Calculated properties

Crystal	Symmetry	System	Method	Remark	Result
cubic HfIrAl intermetallic	F-43m	-	vdW-DF2	without LO-TO splitting	highest zone-center phonon frequency 208 cm⁻¹
rhombohedral Rb3Al2GaBi3H3	R3	uniaxial [1-100] strain of +1%	DSH	-	computed band gap 1.0 eV